First-principles data

LDA predicts that Li₈Te₃O (Pm3̄m) (remark: doubtful: it includes the strain energy of another functional's geometry) has an E_mix (ref. Li₂O and Li₂Te, both Fm3̄m) of 168.6 meV atom⁻¹.
r2SCAN predicts that double perovskite La₂MgHfO₆ has an enthalpy of formation of -3.63 eV/atom.
Experimentally, NiBe (Pm-3m) has a density of 6.252 g/cm³ (X-ray density) and a = 2.62 Å (CsCl type, 50.2 at.% Be). PBEsol gives B2 NiBe a theoretical density of 6.517 g/cm^3, a mean NN distance of 2.238 Å, a length of lattice vector a of 2.584 Å and an average Be-site bond length (8 nearest neighbors) of 2.238 Å.
MACE-MPA-0 (machine-learned potential) gives GaBAsSb (R3m) a C44 of 32.22 GPa, a Poisson's ratio (Voigt–Reuss–Hill average) of 0.285, a hardness (Vickers, empirical estimate) of 5.460 GPa, a longitudinal sound velocity vl (polycrystalline) of 4.679 km s⁻¹, an isotropic aggregate VS of 2.567 km s⁻¹ and a θD^el of 308.9 K.
PBEsol gives TiNiSi-type ScRuSi an enthalpy of formation of -0.92 eV/atom.
r2SCAN+D4 gives WMo₂Se₆ (P6̄2m) a cell volume per atom of 22.7 Å3/atom.
r2SCAN gives Fe₇Rh₂Ga (P4/mmm) an enthalpy of formation of -0.22 eV/atom.
r2SCAN predicts that CaAuAsO₄ (Cmcm) has an electron density-of-states effective mass of 0.55 mₑ, an electron effective mass in the lightest direction of 0.23 mₑ, a largest principal value of the conduction-band effective mass tensor of 1.07 mₑ, a vertical energy gap from the conduction band edge to the next band up of 2.16 eV, a valence-band DOS effective mass of 2.79 mₑ and an effective hole mass mh* along the direction of smallest mass of 0.65 mₑ.
PET-OMAD-S (machine-learned potential) gives A15 Mo₃Ge (Pm3̄n) an arithmetic mean of the Voigt and Reuss shear moduli of 121.6 GPa, an isotropic Young's modulus in the Voigt–Reuss–Hill (VRH) scheme of 310.9 GPa, a C11 of 451.5 GPa, a C12 of 124.6 GPa, a C44 of 99.62 GPa and a largest normal-mode wavenumber at the simulation cell's Brillouin-zone center of 272.0 cm-1.
r2SCAN+U gives CsKCo₂O₅ (R3̄m) a largest local moment of 2.75 μ_B, a μ0M of 0.00 T and an energy by which FM order is favored over the best competing order of -460.4 meV per magnetic atom.
In experiments on Cu2ZnSiTe4 (I-42m), the band gap is 1.47 eV (tetragonal). HSEsol predicts that stannite Cu₂ZnSiTe₄ has a calculated bandgap energy of 1.08 eV.
PBE gives Ag₂BaTe₂ (Pnma) a cell volume per atom of 30.7 Å3/atom.